CoNiGe (space group No. 194); r²SCAN; calculated band gap: 0.00 eV
Ag4MgF6 (space group No. 128); r2SCAN shifted to the HSE06 gap; ordinary index n_o at 589 nm (E ⊥ c): 1.77; real part of the refractive index for E ∥ c at 589 nm: 1.74
Rb3SbF6 (space group No. 146); GGA-PBEsol; average high-frequency dielectric constant: 2.318; long-wavelength index of refraction (isotropic average): 1.523; birefringence Δn (n_e − n_o): -0.026
2H-tungsten(IV) selenide (space group No. 194), point defect Pt_W; r2SCAN+rVV10 with HSE06 band edges; no. of unpaired electrons for defect charge +1: 1; no. of unpaired electrons for defect charge -1: 1; no. of unpaired electrons for defect charge -2: 0.00
Mg2ZnO3 (space group P-3m1); r²SCAN; bulk elastic modulus: 175 GPa
SrLaAgTe2Se (space group No. 63); r2SCAN+rVV10; constant-volume specific heat capacity at 298 K: 0.219 J/(g K)
LiCdPuO5 (space group No. 15); r²SCAN; conduction-band density-of-states effective mass: 6.6 m_0; N_c at 300 K: 4.2e+20 cm^-3; ΔE to next CB (same spin): 0.00 eV; hole effective mass: 4.0 m_0; density of states effective mass of holes: 6.3 m_0; valence band effective density of states N_v at 300 K: 4e+20 cm^-3
AgBiSeS (space group P63mc), electrons; r2SCAN + SOC (remark: The undoped crystal's own electrons and holes change the coefficient by 10 μV/K or more up to 10¹⁸ per cm³ at 600 K and up to 10¹⁹ at 900 K, and the second set's often at heavier doping and lower temperature too. Those values hang on the gap, and on giving electrons and holes the same relaxation time. r2SCAN usually makes a gap too narrow. HSE06 gives these bands a gap of 0.85 eV); thermopower S with 1e+18 carriers/cm³ at 600 K: -422 μV/K; thermopower S with 1e+19 carriers/cm³ at 600 K: -265 μV/K; thermopower S with 1e+20 carriers/cm³ at 600 K: -112 μV/K; thermopower S with 1e+21 carriers/cm³ at 600 K: -43 μV/K
Sc2TiAl (space group No. 123); r²SCAN; average partial charge on scandium by Bader partitioning: 1.13 e; average partial charge on titanium by Bader partitioning: -0.26 e; average partial charge on aluminum by Bader partitioning: -2.00 e
anatase-type tantalum oxide nitride; r²SCAN; number of 5d electrons per tantalum atom in filled states: 2.4; normalized first moment of the occupied Ta 5d projected density of states about the VBM: -3.84 eV; number of 2p electrons per oxygen atom in filled states: 4.9; normalized first moment of the occupied O 2p projected density of states about the VBM: -3.71 eV; number of 2p electrons per nitrogen atom in filled states: 4.1; normalized first moment of the occupied N 2p projected density of states about the VBM: -2.23 eV
CuBr (space group P63/mmc); HSE; calculated minimum direct band gap: 2.07 eV; calculated E_gap with SO coupling: 2.04 eV; vs measured: CuBr (F-43m): band gap 2.94 eV (298 K)
Mg3Ir4Si (space group No. 139); r²SCAN; DOS at the Fermi level: 0.25 per eV per atom
GaGeS (space group No. 166), mobile electrons; r2SCAN + SOC (remark: The undoped crystal's own electrons and holes change the coefficient by 10 μV/K or more up to 10¹⁸ per cm³ at 600 K and up to 10¹⁹ at 900 K, and the second set's often at heavier doping and lower temperature too. Those values hang on the gap, and on giving electrons and holes the same relaxation time. r2SCAN usually makes a gap too narrow. HSE06 gives these bands a gap of 0.67 eV); thermopower S with 1e+18 carriers/cm³ at 900 K: -94 μV/K; thermopower S with 1e+19 carriers/cm³ at 900 K: -209 μV/K; thermopower S with 1e+20 carriers/cm³ at 900 K: -136 μV/K
Sc2SiTe (space group No. 166); r²SCAN; phonon cutoff energy: 43 meV
VRh5 (space group No. 65); r²SCAN; ΔE_f: -0.29 eV atom⁻¹
Ag5Cu (space group No. 47); r2SCAN+SOC; mean density of states in a window of roughly ±0.2 eV centred on E_F: 0.258 states/eV per atom